Simulation summary

formula & symmetry & system & theory & remark & result & measured \\
\hline
CdGaAsS & R3m & - & r²SCAN & signs depend on the cell's orientation & electrons' part of the Pockels coefficient (r33) 3.44 pm/V; electrons' part of the Pockels coefficient (r22) -2.50 pm/V; electrons' part of the Pockels coefficient (r51) -1.51 pm/V; electrons' part of the Pockels coefficient (r13) -1.35 pm/V & - \\
HfVMo (103) & Imma & - & r²SCAN & - & surface energy 2.57 J/m2 & - \\
Y7Ir2Te2 & Imm2 & - & r²SCAN & - & formation energy -1.02 eV/atom & - \\
ε1-Cu3Ge & Pmmn & (001) surface & the study of adsorption in HSE06+D4 (starting from r2SCAN's structures) & - & adsorption energy of S by HSE06+D4 -0.95 eV & - \\
Li2ScRhO4 & P2/m & Co substituting for Li (site 2 of 2), 1 in 8 & PBEsol & - & substitution energy 4.03 eV & - \\
LuNbO3 & P21 & - & r²SCAN & - & volume 12.2 Å³/atom & - \\
RhCu5 & R32 & - & r²SCAN & - & volume 12.0 Å³/atom & - \\
BiAlCl6 & P21/c & - & r2SCAN+rVV10 & - & mean electron effective mass 4.20 m_e & - \\
La2Te4O11 & C2/c & - & r²SCAN & - & net magnetic moment 0.00 μB/atom & - \\
C18H34MnN4O14 & P-1 & - & r2SCAN+rVV10 shifted to the HSE06 gap & - & onset of direct absorption at 1 per μm 5.12 eV; theoretical onset above band gap 1.64 eV; onset of direct absorption at 10 per μm 5.18 eV; direct absorption at 589 nm 0.00 per μm; efficiency of an ideal solar cell 0.5 μm thick by direct absorption 0.1 % & - \\
molybdenum nitride trichloride & P-1 & - & r2SCAN+rVV10 & - & electron mass (at 25° from [111]) 5.8 m_e; electron mass (at 4° from [1−1−1]) 13 m_e; electron mass (at 17° from [01−1]) 16 m_e & - \\
tetragonal silver indium selenide & - & - & optB88-vdW & - & formation energy -0.38 eV/atom & formation enthalpy = -241.8 kJ/mol \\
Sc5TiAs6 (010) & C2/m & 11.4 Å thick film & r2SCAN+SOC & - & density of states within about 0.2 eV of the Fermi level 0.314 states/eV per atom & - \\
Mn2TaS4 & C2/m & - & PBEsol+DMFT & - & largest lasting moment of a d shell in the paramagnet 3.016 μB; largest instantaneous moment of a d shell 3.320 μB & - \\
InAlN2 & Pna21 & - & r²SCAN & - & lattice thermal conductivity in r2SCAN at 300 K in the best direction 53.94 W/(m K) & - \\
LaBiO2Se & P21/m & [001] axis strained uniaxially by -3% & r²SCAN & - & static dielectric constant 26.9 & - \\